DFT results

Compound & Space group & Theory & Remark & Calculated band gap [eV] \\
\hline
Mg$_{2}$Hg$_{2}$Al & P3 & r²SCAN & - & 0.0 \\
CaHo$_{3}$Ni$_{4}$B$_{16}$ & I4mm & GGA-PBEsol & 4f levels left out & 0.0 \\